r²SCAN+rVV10 with HSE06 band edges predicts that Hg on S's site in MgHg3S4 [P-43m] (in the growth that favours it most) has a defect formation energy with E<sub>F</sub> halfway between the VBM and CBM of 0.58 eV. r²SCAN+rVV10 with HSE06 band edges predicts that a V<sub>Se</sub> center in As<sub>2</sub>Se<sub>3</sub> (arsenic triselenide) [P-1, No. 2] (site 2i at 0.32 0.78 0.89, in the growth that favours it most) (remark: further charges may be stable; From another starting structure this defect rearranged the whole cell, so a lower form exists, its energies are upper limits, and its levels may be wrong) has a defect formation energy with E<sub>F</sub> halfway between the VBM and CBM of 0.75 eV. r²SCAN with HSE06 band edges predicts that a V<sub>Cu</sub> center in copper niobium sulfide (CuNbS<sub>3</sub>) [Pnma, No. 62] (in the growth that favours it most) (remark: further charges may be stable) has a defect formation energy with E<sub>F</sub> halfway between the VBM and CBM of 0.92 eV. r²SCAN+rVV10 with HSE06 band edges predicts that K on Ba's site in BaMgTe2 [Pnma] (in the growth that favours it most) (remark: further charges may be stable) has a defect formation energy with E<sub>F</sub> halfway between the VBM and CBM of -0.33 eV. r²SCAN with HSE06 band edges gives F vacancy in Al2GeO4F2 [Pnma] (in the growth that favours it most) (remark: further charges may be stable) a defect formation energy with E<sub>F</sub> halfway between the VBM and CBM of 0.92 eV. r²SCAN with HSE06 band edges predicts that a Li<sub>Pb</sub> center in cerussite (lead carbonate) [Pnma, No. 62] (in the growth that favours it most) (remark: further charges may be stable) has a defect formation energy with E<sub>F</sub> halfway between the VBM and CBM of 0.42 eV. r²SCAN with HSE06 band edges predicts that Si on Al's site in Sr2AlNbO6 [Fm-3m] (in the growth that favours it most) (remark: further charges may be stable) has a defect formation energy with E<sub>F</sub> halfway between the VBM and CBM of -0.46 eV. r²SCAN with HSE06 band edges gives La on Ca's site in Ca3WO6 [R-3] (in the growth that favours it most) (remark: further charges may be stable) a defect formation energy with E<sub>F</sub> halfway between the VBM and CBM of -0.87 eV.